Calculated properties

| Compound | Symmetry | Functional | Remark | Result |
|---|---|---|---|---|
| Y5Ag4Au | #123 | r2SCAN | - | elastic tensor component C11 112 GPa; elastic tensor component C12 59.5 GPa; elastic tensor component C13 57.7 GPa; elastic tensor component C33 112 GPa; elastic tensor component C44 34.1 GPa; elastic tensor component C66 34.7 GPa |
| Ba8Au3N | #21 | r2SCAN | - | elastic tensor component C44 6.2 GPa; elastic tensor component C55 9.4 GPa; elastic tensor component C66 8.1 GPa |
| Li5AuO4 | #12 | r2SCAN | - | elastic tensor component C11 132 GPa; elastic tensor component C12 54.3 GPa; elastic tensor component C13 59.4 GPa; elastic tensor component C22 171 GPa; elastic tensor component C23 56.9 GPa; elastic tensor component C33 150 GPa |
| La6ZnIn | I4/mmm | r2SCAN | - | elastic tensor component C11 53.3 GPa; elastic tensor component C12 24.3 GPa; elastic tensor component C13 26.8 GPa; elastic tensor component C33 42.1 GPa; elastic tensor component C44 31.5 GPa; elastic tensor component C66 17.5 GPa |
| barium hypophosphite | #68 | r²SCAN+rVV10 | elastically unstable | elastic tensor component C11 63.8 GPa; elastic tensor component C12 16.8 GPa; elastic tensor component C13 18.1 GPa; elastic tensor component C22 16.9 GPa; elastic tensor component C23 9.1 GPa; elastic tensor component C33 52.4 GPa |
| CsKNi(CN)4 | #15 | r2SCAN | - | elastic tensor component C44 12.2 GPa; elastic tensor component C55 4.2 GPa; elastic tensor component C66 1.8 GPa; elastic tensor component C15 2.7 GPa; elastic tensor component C25 0.8 GPa; elastic tensor component C35 -2.7 GPa |
| Tb2Mo3Si4 | #14 | r2SCAN | - | elastic tensor component C11 290 GPa; elastic tensor component C12 111 GPa; elastic tensor component C13 93.9 GPa; elastic tensor component C22 286 GPa; elastic tensor component C23 88.2 GPa; elastic tensor component C33 317 GPa |
| BaScSe3 | #12 | r²SCAN+rVV10 | - | elastic tensor component C11 52.5 GPa; elastic tensor component C12 26.4 GPa; elastic tensor component C13 15.8 GPa; elastic tensor component C22 101 GPa; elastic tensor component C23 40.9 GPa; elastic tensor component C33 55.0 GPa |